DFT results

formula  method  remark  interfacial work of separation [J m-2]  work of adhesion (limited to the metal's work of cohesion) [J m-2]  contact angle (CA) [deg]
Sr-terminated orthorhombic perovskite-structured SrHfO3(101)–Co(0001) interface  r²SCAN+rVV10  this method failed a lab check: a work of adhesion's change between two substrates  1.54  1.54  113